Computed values

Task: estimate the r²SCAN result for Mg2RhZn (Cmcm).
Answer: plasma frequency 4.72 eV, rms Fermi velocity 6.53 ×10⁵ m/s, resistivity times mean free path 15.2 ×10⁻¹⁶ Ω m², lowest plasma frequency 3.49 eV, highest plasma frequency 5.31 eV and resistivity times mean free path along best axis 12.4 ×10⁻¹⁶ Ω m²

Task: estimate the r²SCAN result for Sr₂Pt₃AlGe₄ (P4̄m2, #115).
Answer: plasma frequency 4.83 eV, rms Fermi velocity 7.12 ×10⁵ m/s, resistivity times mean free path 15.4 ×10⁻¹⁶ Ω m², lowest plasma frequency 3.44 eV, highest plasma frequency 5.39 eV and resistivity times mean free path along best axis 12.6 ×10⁻¹⁶ Ω m²

Task: estimate the r²SCAN result for YRhGe (Pnma).
Answer: plasma frequency 3.04 eV, rms Fermi velocity 4.14 ×10⁵ m/s, resistivity times mean free path 22.9 ×10⁻¹⁶ Ω m², lowest plasma frequency 2.58 eV, highest plasma frequency 3.50 eV and resistivity times mean free path along best axis 16.8 ×10⁻¹⁶ Ω m²

Q: What does r²SCAN give for MgTaPt2 (Pmm2)?
A: The plasma frequency is 5.35 eV, the rms Fermi velocity is 5.63 ×10⁵ m/s, the resistivity times mean free path is 10.5 ×10⁻¹⁶ Ω m², the lowest plasma frequency is 4.88 eV, the highest plasma frequency is 6.15 eV and the resistivity times mean free path along best axis is 8.20 ×10⁻¹⁶ Ω m².